Computed values

When NbW3Se6Te2 (P3m1) is calculated with PET-OMAD-S (machine-learned potential) (remark: doubtful: it includes the strain energy of another functional's geometry), the ΔHf is -0.5 eV/atom.
We ran r2SCAN on TiRuRhIr (Pmmm) and found that its Ir 5d PDOS per atom integrated over occupied states is 7.9 and its centre of gravity of the occupied Ir 5d states with respect to the Fermi energy is -3.23 eV.
When La2Co3NiAs4 (P-4m2) is calculated with r2SCAN, the cell volume per atom is 17 Å3/atom.
We ran r2SCAN on LaIrAs2 (Cmcm) and found that its closest Ir–As contact distance is 2.46 Å and its closest La–As contact distance is 3.18 Å.
We ran HSE06 on NaBaPdAlS4 (I-4) and found that its calculated minimum direct energy gap is 1.97 eV, its calculated fundamental gap including spin–orbit effects is 1.90 eV, its volumetric mass density is 3.87 g/cc and its energy above the convex hull of competing phases is 68 meV atom⁻¹.
When MgZr2Ga (P4/mmm) is calculated with r2SCAN, the C_abs/V of a small sphere in water (400–700 nm) is 16 μm²/μm³ and the C_abs/V of a small sphere in water (700–1350 nm) is 6.6 μm²/μm³.
When Pd3NiCu2 (P4/mmm) is calculated with vdW-DF-cx, the density of states within about 0.2 eV of the Fermi energy is 0.869 states/eV per atom, the spin polarization near the Fermi level is -59.88 % and the max. atomic spin moment ms is 0.856 Bohr magnetons.
Measurements on SrZnSnSe4 (orthorhombic) find a band gap of 2.14 eV. We ran HSE06 on SrZnSnSe4 (Ama2) and found that its calculated minimum direct energy gap is 2.70 eV, its calculated fundamental gap including spin–orbit effects is 2.58 eV and its calculated Eg^dir (with SOC) is 2.58 eV.
We ran r2SCAN+rVV10 with HSE06 band edges on the Se vacancy (V_{Se}) in Ag2CdSiTe2Se2 (C2) and found that its unpaired-electron count n_unp at a net charge of 0 is 0.00 and its unpaired-electron count n_unp at a net charge of -1 is 1.
When TbRh2Ge2 (I4/mmm) is calculated with r2SCAN, the C_abs/V of a small sphere in water (400–700 nm) is 19 μm²/μm³ and the C_abs/V of a small sphere in water (700–1350 nm) is 5.4 μm²/μm³.
We ran HISS on Ga5P4Sb (I-4m2) (constrained to the In5P4Sb lattice) and found that its calculated VBM–CBM gap is 0.3 eV.
We ran r2SCAN on MgIn2HfO6 (R3) and found that its Mg-site Vzz is 0.46 ×10²¹ V/m², its η of the EFG at Mg is 0.00, its magnitude of e²qQ/h at the Mg site is 2.19 MHz, its maximum magnesium nuclear quadrupole resonance (NQR) frequency is 0.658 MHz, its Hf-site Vzz is 9.01 ×10²¹ V/m² and its η of the EFG at Hf is 0.00.
We ran r2SCAN+rVV10 on K2SiP2 (Ibam) (600 K) and found that its intragrain lattice thermal conductivity along a for a grain size of 100 nm is 0.76 W m-1 K-1, its b-axis κph within one 100 nm crystallite is 0.71 W m-1 K-1 and its single-grain lattice thermal conductivity κl (c axis, 100 nm grain) is 2.1 W m-1 K-1.
Experiment gives Gd2SiO5 (P21/c) a band gap of 5.95 eV (monoclinic, single crystal). When X1-Gd2SiO5 is calculated with r2SCAN, the calculated minimum direct energy gap is 4.76 eV.
We ran SevenNet-0 (machine-learned potential) on the neutral Na vacancy (V_{Na}) (site 2 of 3) in Na3LuCl6 (R3) (30-site supercell, all Δμ = 0 relative to the elemental phases) and found that its formation energy is 3.0 eV.
When Cs2TiI4 (Fmmm) is calculated with r2SCAN+U+rVV10, the formation energy relative to the convex hull is 34 meV atom⁻¹, the volumetric mass density is 4.30 g/cc and the DFT+SOC formation energy is -1.435 eV/atom.
We ran r2SCAN + SOC on Y2CoC4 (Ibam) and found that its spin-only magnetisation is 0.10 T.
We ran r2SCAN on Mg8ZnAl2 (Immm) and found that its Zn-site Vzz is -1.93 ×10²¹ V/m², its η of the EFG at Zn is 0.25, its magnitude of e²qQ/h at the Zn site is 5.70 MHz, its maximum zinc nuclear quadrupole resonance (NQR) frequency is 1.69 MHz, its Al-site Vzz is -0.47 ×10²¹ V/m² and its η of the EFG at Al is 0.78.
We ran HSE06 on BaPdInSi2 (I4mm) and found that its calculated VBM–CBM gap is 0.0 eV.
We ran PBE0 on the Si–O complex (Si_{Hf}–O_{i}) in HfZrO4 (Pc) (ordered alloy structure) (remark: some electrons of Si_Hf–O_i(-4) may be the host's own; Si_Hf–O_i(-4) may not be converged) and found that its transition level (-2/-4) above Ev is 5.67 eV.
We ran r2SCAN on a (331) slab of In3AlP4 (P-43m) (remark: may be polar) and found that its surface formation energy is 1.0 J/m².
We ran r2SCAN+rVV10 on K5SnSb3 (P21/c) and found that its me* along b is 0.74 m0, its effective electron mass along c* is 1.6 m0 and its effective electron mass in the a direction is 14 m0.
We ran r2SCAN+rVV10 with HSE06 band edges on CoS2(100) [Pa-3] on a Ca2GeO4(010) [Pnma] substrate (remark: this method failed a lab check: a barrier's change between two metals on one substrate) and found that its Schottky barrier Φn is 2.53 eV and its Schottky barrier Φp is 2.92 eV.
We ran r2SCAN on BaAgGa2Al (I-4m2) (remark: metallic, and in good metals electrons carry most of the heat) and found that its ratio of bulk to shear moduli (K/G) is 1.62, its speed of longitudinal sound waves is 4.16 km/s, its shear wave velocity is 2.42 km/s, its mean sound velocity vm is 2.69 km/s, its Debye temperature θD is 282 K and its amorphous limit of the lattice thermal conductivity is 0.62 W m-1 K-1.